At the TPSS level, hexagonal TiSTe [P-6m2] shows a net moment m per formula unit of 0.13 Bohr magnetons.

At the r2SCAN+rVV10 level, MgW2CoP4 [P3m1] shows a net moment m per formula unit of 0.00 Bohr magnetons.

According to DFT (PBE), monoclinic RbLu2Br7 [P2_1/m] has a net moment m per formula unit of 0.00 Bohr magnetons.

According to DFT (r2SCAN), rhombohedral Lu6CoO12 [R-3] (remark: another spin order may be lower) has a total spin moment of 3.00 μB/formula unit.

According to r2SCAN+rVV10, cubic nickel iodide [Fd-3m] has a total magnetic moment of 0.00 μB per formula unit.

At the DFT (r2SCAN) level, tetragonal Au2Ga2Sb [I4/mmm] shows a magnetic moment of 0.00 μB per formula unit.

At the hybrid DFT (HSE06) level, tetragonal Ti2Mn2Ir2GaAl [P-4m2] (remark: another spin order may be lower) shows a magnetic moment per formula unit of 2.0 μB.

According to MS0, rhombohedral CdRhF6 [R-3] has a total spin moment per formula unit of 1.00 μB.

According to DFT (PBE), hexagonal NiNbSe2 [P6_3/mmc] has a total spin moment of 0.90 μB/formula unit.

According to optB88-vdW, tetragonal BaNbMnSb2 [I-4m2] (remark: another spin order may be lower) has a total magnetic moment of 2.09 μB per formula unit.

At the r2SCAN+U level, MnNbO4 [P-1] shows a total magnetic moment of 0.00 μB/formula unit.

According to DFT (PBEsol), ScBeCF [R-3m] has a total magnetic moment of 0.00 μB per formula unit.

At the r2SCAN+rVV10 level, orthorhombic LaHfRh [Pnma] shows a magnetic moment of 0.00 μB per formula unit.

At the hybrid DFT (HSE06) level, tetragonal ZrOTe [P4/nmm] shows a net moment per formula unit of 0.00 μB.

At the r2SCAN+rVV10 level, hexagonal Cs2TlBi3 [P6_3/mmc] shows a magnetic moment of 0.00 μB/formula unit.

According to HSEsol, PtNi3Cu2 [P-3m1] (remark: another spin order may be lower) has a total spin moment of 2.91 μB per formula unit.

At the DFT (r2SCAN) level, hexagonal OsAl2 [P6_222] shows a total spin moment per formula unit of 0.00 μB.

At the rev-vdW-DF2 level, BiScSe3 [P21/m] shows a total spin moment per formula unit of 0.00 μB.

At the r2SCAN+U level, tetragonal Na2Li2Cr3F12 [P4_2/n] (remark: the magnetic order is undecided) shows a magnetic moment of 10.00 μB/formula unit.

At the r2SCAN+rVV10 level, hexagonal KTaO2 [P6_3/mmc] shows a net moment m per formula unit of 0.00 Bohr magnetons.

At the r2SCAN+rVV10 level, monoclinic Sn2SiS4 [P2_1/c] shows a total spin moment of 0.00 μB per formula unit.

At the DFT (r2SCAN) level, trigonal Ba3CaRh2O9 [P-3m1] shows a net moment per formula unit of 4.00 μB.

According to DFT (r2SCAN), monoclinic Zr6GeTa2O18 [P2_1] has a net magnetic moment of 0.00 μB per formula unit.

At the DFT (r2SCAN) level, monoclinic sodium hexatitanate [C2/m] shows a total spin moment of 0.00 μB/formula unit.

According to hybrid DFT (HSE06), monoclinic aluminum niobate [Pm] has a total magnetic moment of 0.00 μB/formula unit.

According to DFT (r2SCAN), Hf4RuCu [F-43m] has a total magnetic moment per formula unit of 0.35 μB.

At the r2SCAN+rVV10 level, CaLu2Te2Br4 [C2/m] shows a total magnetic moment of 0.00 μB per formula unit.

At the DFT (r2SCAN) level, triclinic Yb2NCl3 [P-1] shows a magnetic moment of 1.00 μB per formula unit.

At the DFT (r2SCAN) level, orthorhombic MnPd5Au2 [Pbam] shows a magnetic moment of 0.00 μB per formula unit.

According to DFT (r2SCAN), rhombohedral Ti7Ta2Sn2C6As2 [R-3m] has a net moment m per formula unit of 0.00 Bohr magnetons.

At the DFT (r2SCAN) level, orthorhombic MgCuO2 [Pmn2_1] (remark: another spin order may be lower) shows a magnetic moment of 1.0 μB/formula unit.

According to r2SCAN+rVV10, orthorhombic BaAg2Te2 [Pnma] has a net magnetic moment of 0.00 μB/formula unit.